[DFT (PBEsol)] ordered Ge0.8Sn0.2 in C2/m: cell volume (20 atoms) = 500.0 Å³
[SevenNet-l3i5 (machine-learned potential)] Cs3TeO4F in P-43m: cell volume = 247.2 Å³, number of formula units Z = 1